According to r2SCAN+rVV10, Ag1 Ge3 Te4 (Pm) has a stiffness matrix element C11 of 79.7 GPa, a stiffness matrix element C12 of 35.8 GPa, a stiffness matrix element C13 of 29.8 GPa, a stiffness matrix element C22 of 85.1 GPa, a stiffness matrix element C23 of 41.3 GPa and a stiffness matrix element C33 of 52.3 GPa.